1. Na2WTcO6 (sodium tungsten technetium oxide) (Fm-3m): r²SCAN+U total magnetic moment per formula unit 0.00 μB
2. AgAsLiMnTe4 (I-4): PBEsol (remark: another spin order may be lower) total magnetic moment per formula unit 4.01 μB
3. Hg2GeTe4 (I-42m): r²SCAN+rVV10 total magnetic moment per formula unit 0.00 μB
4. Al2CoCuRh2Ti2 (P-4m2): r2SCAN (remark: other calculations of this phase find no net moment) total magnetic moment per formula unit 1.35 μB
5. C2Cr2N3Zr3 (I4mm): M06-SX (remark: another spin order may be lower) total magnetic moment per formula unit 6.03 μB
6. Cr3HO8V (Pm): r2SCAN total magnetic moment per formula unit 8.00 μB
7. Sr-Ni-Sn compound SrNi4Sn2 (I4/mcm): r2SCAN total magnetic moment per formula unit 0.00 μB
8. Ra-Hg-Bi compound Ra2HgBi2 (Cmc2_1): r²SCAN+rVV10 total magnetic moment per formula unit 0.00 μB
9. Eu3Cu2Se4 (europium copper selenide) (P-3m1): r2SCAN (remark: the magnetic order is undecided) total magnetic moment per formula unit 21.00 μB
10. Ba3Mn2O8 (R-3m): PBEsol (remark: other calculations of this phase find no net moment) total magnetic moment per formula unit 4.00 μB
11. Lu-Hf-Ta-Ag compound Lu2Hf2TaAg3 (P4/nmm): r2SCAN total magnetic moment per formula unit 0.00 μB
12. Li3Y2PaTe6 (C2/m): r²SCAN+rVV10 total magnetic moment per formula unit 0.00 μB
13. Ba2TiO4 (barium orthotitanate) (Fmm2): HSE06 total magnetic moment per formula unit 0.00 μB
14. Pa2SnSb3 (protactinium tin antimonide) (P-4m2): r2SCAN total magnetic moment per formula unit 0.00 μB
15. Co3V2O8 (cobalt orthovanadate) (Cmc2_1): r²SCAN+U total magnetic moment per formula unit 9.00 μB
16. LiPuF4 (lithium plutonium fluoride) (I4_1/a): r2SCAN total magnetic moment per formula unit 0.00 μB
17. Li2BeTiS4 (lithium beryllium titanium sulfide) (I-4): r2SCAN total magnetic moment per formula unit 0.00 μB
18. KCd2TlSn (P4/nmm): r2SCAN total magnetic moment per formula unit 0.00 μB
19. Mg3MnO4 (magnesium manganese oxide) (Pmmn): r²SCAN+rVV10 total magnetic moment per formula unit 0.00 μB
20. Cu3Se2 (P-421m): r2SCAN (remark: the magnetic order is undecided) total magnetic moment per formula unit 0.54 μB
21. K3SrCo4O8 (potassium strontium cobalt oxide) (P-4): r²SCAN+U total magnetic moment per formula unit 1.00 μB
22. Fe3NiSi2 (iron nickel silicide) (Amm2): r2SCAN (remark: another spin order may be lower) total magnetic moment per formula unit 6.39 μB
23. La2O2(SO4) (lanthanum oxysulfate) (I-42m): r²SCAN+D4 total magnetic moment per formula unit 0.00 μB
24. double perovskite strontium copper tungstate: PBEsol (remark: other calculations of this phase find no net moment) total magnetic moment per formula unit 0.88 μB
25. InS3Sb2Se3 (P-3m1): r²SCAN+rVV10 total magnetic moment per formula unit 0.00 μB
26. K2LiP (potassium lithium phosphide) (P6_3/mmc): LAK total magnetic moment per formula unit 0.00 μB
27. Co20Al3B6 (cobalt aluminum boride) (Fm-3m): PBEsol total magnetic moment per formula unit 17.27 μB
28. CrGeLiO4 (P4_122): r²SCAN+U total magnetic moment per formula unit 0.00 μB
29. MgSc7In23TcS48 (R3): r2SCAN (remark: the magnetic order is undecided) total magnetic moment per formula unit 3.00 μB
30. Fe-Co-Ga compound Fe2CoGa (P4/mmm): r2SCAN total magnetic moment per formula unit 6.87 μB
31. KBrF6 (potassium hexafluorobromate) (Fm-3m): PBE0 total magnetic moment per formula unit 0.00 μB
32. Sr-Mg-Ag compound SrMg4Ag (Pmma): r2SCAN total magnetic moment per formula unit 0.00 μB